MoPd9Zn2 [P4/mmm] was studied in r2SCAN meta-GGA, where its reflectance (450 nm) equals 63 %, its reflectance (550 nm) equals 65 %, its reflectance (633 nm) equals 67 % and its reflectance (650 nm) equals 68 %.
TiRh3Ga2 [Cmmm] was studied in r2SCAN meta-GGA, where its mean interband ε2 from 800 to 2500 nm equals 20.